Computed values

- scandium monocarbide in Pnma, No. 62, dilute Sb dopant: r2SCAN meta-GGA ΔH_sol(Sb on C site) 3.18 eV, enthalpy of solution of Sb substituting for C at the solubility limit 4.71 eV, ΔV per Sb-for-C substitution 22.9 Å^3